DFT results

[DFT-HSE06] Ru5Si3 (P6_3/mcm), neutral interstitial hydrogen atom (H_i), 32 atoms/cell: DOS within ~0.4 eV of EF = 0.435 states/eV per atom
[rev-vdW-DF2] Au3Sn (Imm2): DOS within ~0.4 eV of EF = 0.350 states/eV per atom
[DFT-HSE06] Nb3MoS7Se (R3m), neutral S vacancy (site 4 of 7), 36-atom cell: DOS within ~0.4 eV of EF = 0.404 states/eV per atom
[v2-sregTM] SrAg2AuGa4 (I4/mmm): DOS within ~0.4 eV of EF = 0.409 states/eV per atom
[HSE03] AlIrMo4Nb2 (Pm): DOS within ~0.4 eV of EF = 0.853 states/eV per atom
[rVV10] C3Nb5W (P3m1): DOS within ~0.4 eV of EF = 0.442 states/eV per atom
[rSCAN] HfTaC2 (R-3m), neutral Ta-on-Hf antisite, 28-atom cell: DOS within ~0.4 eV of EF = 0.261 states/eV per atom
[DFT-PBEsol] AlAsB5P5 (Pm), +2% [010] uniaxial strain, lateral dimensions fixed: DOS within ~0.4 eV of EF = 0.067 states/eV per atom, strain-induced change in total energy = 3.621 meV/atom, uniaxial stress (tension positive) = 4.642 GPa
[DFT-PBEsol] Co6CuNi7 (P3m1), zinc atom occupying a cobalt lattice site (Zn_Co) (site 1 of 6), Zn doping level: 16.7%: DOS within ~0.4 eV of EF = 1.101 states/eV per atom, electron spin polarization in an energy window around EF = -53.86 %, M_tot per cell = 11.66 μB, highest spin moment of any atom = 1.736 μB
[DFT-PBEsol] MgIn8Bi6 (R-3): DOS within ~0.4 eV of EF = 0.410 states/eV per atom
[DFT-PBEsol] Au2CuIn2Sn (P-4m2), lead atom occupying an indium lattice site (Pb_In) (4-fold site), substitution level 1/8: DOS within ~0.4 eV of EF = 0.375 states/eV per atom
[DFT-HSE06] RhTiZn (P-3m1), niobium atom occupying a titanium lattice site (Nb_Ti), substitution level 1/12: DOS within ~0.4 eV of EF = 0.425 states/eV per atom